First-principles data

With rVV10, we obtain for Ga2Br4ICl [Cm] a cell volume V (16 atoms) of 463.7 Å³.
With rev-vdW-DF2, we obtain for Sn₃Ge₂S₁₀ [P3̄m1] a cell volume of 327.4 Å³ and a number of formula units Z of 1.